When electrons in Ba8In8O19 (space group Cm, no. 8) is calculated with HSE06 + spin-orbit coupling, the largest ratio of power factor to scattering time at 300 K is 3.1 ×10¹⁰ W/(m K² s), the largest ratio of power factor to scattering time at 600 K is 8.2 ×10¹⁰ W/(m K² s) and the largest ratio of power factor to scattering time at 900 K is 13 ×10¹⁰ W/(m K² s).
We ran r2SCAN + spin-orbit coupling on electrons in marcasite-type ruthenium ditelluride (remark: The undoped crystal's own electrons and holes change the coefficient by 10 μV/K or more up to 10¹⁹ per cm³ at 600 K and up to 10¹⁹ at 900 K, and the second set's often at heavier doping and lower temperature too. Those values, of which some even have their sign reversed, hang on the gap, and on giving electrons and holes the same relaxation time. r2SCAN usually makes a gap too narrow. HSE06 gives these bands a gap of 0.97 eV) and found that its (PF/τ)_max (300 K, abs(S) ≥ 100 μV/K) is 11 ×10¹⁰ W/(m K² s).
We ran HSE06 + spin-orbit coupling on holes in Cu2HgSnSeS3 (space group Cm) and found that its (PF/τ)_max (300 K, abs(S) ≥ 100 μV/K) is 13 ×10¹⁰ W/(m K² s).
We ran HSE06 + spin-orbit coupling on electrons in ordered AlSb0.125As0.875 (space group F-43m, no. 216) and found that its largest ratio of power factor to scattering time at 300 K is 4.7 ×10¹⁰ W/(m K² s), its largest ratio of power factor to scattering time at 600 K is 18 ×10¹⁰ W/(m K² s) and its largest ratio of power factor to scattering time at 900 K is 38 ×10¹⁰ W/(m K² s).
We ran r2SCAN + spin-orbit coupling on electrons in Sr2ZnS3 (space group Pnma) and found that its (PF/τ)_max (900 K, abs(S) ≥ 100 μV/K) is 19 ×10¹⁰ W/(m K² s).
When holes in Cs3BP2 (space group C2/c, no. 15) is calculated with HSE06 + spin-orbit coupling, the largest ratio of power factor to scattering time at 300 K is 12 ×10¹⁰ W/(m K² s).
When electrons in Rb3SiF7 (space group P4/mbm, no. 127) is calculated with r2SCAN + spin-orbit coupling, the largest ratio of power factor to scattering time at 300 K is 2.9 ×10¹⁰ W/(m K² s), the largest ratio of power factor to scattering time at 600 K is 8.2 ×10¹⁰ W/(m K² s) and the largest ratio of power factor to scattering time at 900 K is 15 ×10¹⁰ W/(m K² s).
When electrons in copper thiogallate (space group Pmn21, no. 31) is calculated with r2SCAN + spin-orbit coupling (remark: The undoped crystal's own electrons and holes change the coefficient by 10 μV/K or more up to 10¹⁸ per cm³ at 300 K, up to 10¹⁹ at 600 K and up to 10¹⁹ at 900 K, and the second set's often at heavier doping and lower temperature too. Those values hang on the gap, and on giving electrons and holes the same relaxation time. r2SCAN can close a real gap. HSE06 gives these bands a gap of 0.73 eV), the largest ratio of power factor to scattering time at 300 K is 1.6 ×10¹⁰ W/(m K² s), the largest ratio of power factor to scattering time at 600 K is 9.5 ×10¹⁰ W/(m K² s) and the largest ratio of power factor to scattering time at 900 K is 23 ×10¹⁰ W/(m K² s).